## Br₇F₉Pt₄ (P1, no. 1)
r²SCAN+rVV10 results
unit cell volume: 391.0 Å³
number of atoms in the cell: 20

## ordered FeS₀.₂₅Te₀.₇₅ (Pmm2, no. 25)
PBE+D3(BJ) results
conventional cell volume (8 atoms): 153.6 Å³